compound & symmetry & case & functional & remark & result \\
\hline
monoclinic Y$_4$S$_4$TeSe & C2/m & - & r²SCAN & - & lowest zone-centre optic mode frequency (negative when imaginary) 19.83 1/cm \\
monoclinic Ba$_5$LaS$_6$ & C2/m & - & r2SCAN+rVV10 & - & Im ε$_{inter}$ at ħω = 0.5 eV 1.4; Im ε$_{inter}$ at ħω = 0.75 eV 0.34; Im ε$_{inter}$ at ħω = 1 eV 0.15; Im ε$_{inter}$ at ħω = 1.25 eV 0.15; Im ε$_{inter}$ at ħω = 1.5 eV 0.41; Im ε$_{inter}$ at ħω = 2 eV 0.12 \\
triclinic Li$_3$NpV$_2$Se$_6$ & P$\bar{1}$ & - & r²SCAN & - & effective hole mass 8° away from the [011] direction 2.0 m_e; effective hole mass 4° away from the [01$\bar{1}$] direction 2.3 m_e; m$_h$* (8° from a*) 6.9 m_e \\
tetragonal NpOI & P4/nmm & - & r2SCAN+rVV10 & - & average Bader volume per Np atom 19.9 Å^3; average Bader volume per O atom 11.9 Å^3; average Bader volume per I atom 42.4 Å^3 \\
rutile germanium(IV) oxide & P4$_2$/mnm & hydrogen interstitial (H$_{i}$), in the growth limit that most favours this defect & r2SCAN with HSE06 band edges & - & ΔE$_f$(q = +1) with the Fermi energy at the VBM -1.40 eV; ΔE$_f$(q = 0) with the Fermi energy at the VBM 2.31 eV \\
hexagonal ScMo$_3$O$_7$(OH) & P6$_3$mc & - & r2SCAN+U & - & net spin moment 0.0 μ_B/atom \\
hexagonal LaTaB$_4$ & P6/mmm & - & r²SCAN & - & 450 nm reflectance 56 %; 550 nm reflectance 53 %; 633 nm reflectance 54 %; 650 nm reflectance 55 % \\
SrMg2As2 & P-3m1 & O on As's site & HSE06 & - & charge-state transition level (+/0) referenced to the VBM 1.54 eV; charge-state transition level (+/0) under the CBM 0.41 eV \\
a-Ta-Nb-La-O (cation ratio Ta:Nb:La = 50:35:15) & - & - & r2SCAN+rVV10 & a learned potential made the glass & average Z*(La) 4.66 e; average Z*(Nb) 5.86 e; average Z*(O) -2.44 e; average Z*(Ta) 5.99 e \\
beta-trisilicon tetranitride & - & carbon–phosphorus defect pair (C$_{Si}$–P$_{Si}$) & r²SCAN & - & lowest energy found at a separation of 3.89 Å relative to the nearest-neighbor pair (charge state +1) 0.36 eV \\
Ir6Ga5Al & Immm & - & r²SCAN & - & average Bader volume per Ir atom 18.7 Å^3; average Bader volume per Ga atom 9.7 Å^3; average Bader volume per Al atom 4.3 Å^3 \\
monoclinic C$_9$H$_9$BrO & P2$_1$/c & - & r2SCAN+rVV10 & - & m$_h$* along b 1.3 m_e; hole effective mass m$_h$* at 3° from [001] 14 m_e \\
monoclinic SiSeS & C2/m & valence-band holes & HSE06 + SOC & - & highest power factor normalised by the relaxation time at 300 K 10 ×10¹⁰ W/(m K² s); highest power factor normalised by the relaxation time at 600 K 22 ×10¹⁰ W/(m K² s); highest power factor normalised by the relaxation time at 900 K 30 ×10¹⁰ W/(m K² s) \\
Pt6Si5 & P21/m & at 300 K & r²SCAN & metallic, and in good metals electrons carry most of the heat; the lattice part leaves out scattering by electrons, so may be too high & Wiedemann–Franz estimate of the electron thermal conductivity in PBEsol at 300 K 17 W/(m K); lattice thermal conductivity along the a axis within a single 100 nm grain 1.5 W/(m K); lattice thermal conductivity along the b axis within a single 100 nm grain 1.6 W/(m K); lattice thermal conductivity along the c axis within a single 100 nm grain 1.4 W/(m K) \\
orthorhombic Eu$_2$Pt$_3$Si$_5$ & Ibam & - & r2SCAN+U & - & average spin moment per Eu atom including induced moments 6.99 μ_B \\
tetragonal La$_2$ScPd$_4$Si$_3$ & P$\bar{4}$m2 & - & r²SCAN & - & Drude plasma energy ħΩ_p 3.42 eV; root-mean-square Fermi velocity 3.26 ×10⁵ m/s; ρ$_{0λ}$ product 16.7 ×10⁻¹⁶ Ω m²; lowest Drude plasma frequency 2.45 eV; maximum Drude plasma frequency 3.81 eV; ρλ product along the best axis 13.4 ×10⁻¹⁶ Ω m² \\